Computed values

MoN (space group P63/mmc) by GGA-PBEsol → unit-cell volume (Z = 4) 78.30 Å³, volume per atom 9.787 Å³
orthorhombic AlNb<sub>2</sub>C<sub>2</sub> (space group Immm) by MACE-MPA-0 (machine-learned potential) → unit-cell volume (10 atoms) 124.7 Å³, volume per atom 12.47 Å³
body-centered cubic titanium by spline MEAM (force field) → unit-cell volume (2 atoms) 35.02 Å³
Pb4GeSn3 (space group Amm2) by r²SCAN → unit-cell volume (16 atoms) 590.3 Å³, volume per atom 36.89 Å³